## pyrochlore gadolinium ruthenate
r2SCAN results
unit cell volume (Z = 8): 1072 Å³
volume per atom: 12.18 Å³

## MoOs3 [Pmmn]
PBEsol results
cell volume V (8 atoms): 113.7 Å³

## V<sub>2</sub>W [C2/m, #12]
r2SCAN results
unit cell volume (Z = 2): 85.06 Å³

## tin(II) sulfide [Cmc2<sub>1</sub>, #36]
r²SCAN+rVV10 results
conventional cell volume (8 atoms): 197.6 Å³

## BaCu<sub>2</sub>Se<sub>2</sub> [Pnma, #62]
r²SCAN+rVV10 results
cell volume (Z = 4): 425.6 Å³

## GeO<sub>4</sub>Ti [Immm, #71]
LDA results
unit-cell volume (24 atoms): 265.8 Å³

## La2Rh4NiPdB2 [I4/mmm]
HSE12 results
unit cell volume: 301.5 Å³
number of atoms in the cell: 20

## Ge<sub>2</sub>Nb<sub>2</sub>TiY [P4mm, #99]
BEEF-vdW results
cell volume: 116.2 Å³
number of atoms in the cell: 6
volume per atom: 19.37 Å³

## MoSb<sub>4</sub>V [Cm, #8]
TM results
unit cell volume (Z = 2): 245.2 Å³

## BeMg<sub>3</sub>Se<sub>4</sub> [I-42m, #121]
MS-B86bl results
cell volume V: 389.9 Å³
number of atoms in the cell: 16
volume per atom: 24.37 Å³

## NbAl [P63/mmc]
optB88-vdW results
unit cell volume (Z = 2): 69.97 Å³

## Al<sub>2</sub>InN<sub>4</sub>Y [P2/m, #10]
PBE results
unit cell volume: 89.70 Å³
number of atoms in the cell: 8

## Ge<sub>2</sub>NbPt<sub>2</sub> [I4/mmm, #139]
r2SCAN results
volume of the unit cell (Z = 2): 166.1 Å³
volume per atom: 16.61 Å³

## LiMgPdSn-type CoCrFeGe
r2SCAN results
unit-cell volume (Z = 4): 182.7 Å³

## Cu<sub>3</sub>KS<sub>2</sub> [R-3m, #166]
PET-OMAD-S (machine-learned potential) results
unit cell volume (hexagonal axes): 316.8 Å³
number of atoms in the cell: 18

## La4PdCu2Si3HCl [R3m]
r2SCAN results
cell volume V (hexagonal axes): 763.6 Å³
number of formula units Z: 3